Calculated properties

r2SCAN, harmonic predicts that GeTi (space group Pnma) has an upper edge divided by lower edge of the lowest-frequency gap in the r2SCAN phonon spectrum (set to 1 without a gap) of 1, a DFT-r2SCAN zero point energy of 39.0 meV/atom and a vibrational contribution to the entropy at 298 K using the r²SCAN functional of 54.8 J/(mol K).
r2SCAN, harmonic gives CsI3Sr (space group Cmcm) an upper edge divided by lower edge of the lowest-frequency gap in the r2SCAN phonon spectrum (set to 1 without a gap) of 1, a DFT-r2SCAN zero point energy of 12.0 meV/atom and a vibrational contribution to the entropy at 298 K using the r²SCAN functional of 288.0 J/(mol K).
r2SCAN, harmonic predicts that CRu3Zr (space group Pm-3m) has an upper edge divided by lower edge of the lowest-frequency gap in the r2SCAN phonon spectrum (set to 1 without a gap) of 1.39, a DFT-r2SCAN zero point energy of 48.4 meV/atom and a vibrational contribution to the entropy at 298 K using the r²SCAN functional of 129.5 J/(mol K).
r2SCAN, harmonic gives Sr2YTaO6 (space group P21/c) an upper edge divided by lower edge of the lowest-frequency gap in the r2SCAN phonon spectrum (set to 1 without a gap) of 1.11, a DFT-r2SCAN zero point energy of 55.9 meV/atom and a vibrational contribution to the entropy at 298 K using the r²SCAN functional of 236 J/(mol K).